Computed values

At the r²SCAN+rVV10 with HSE06 band edges level, a missing Sr atom in ordered SrSe₀.₂₅S₀.₇₅ (C2/m) (on the 4i (0.37, 0, 0.13) site) shows an emission width at 300 K (electron capture at charge -1) of 0.38 eV.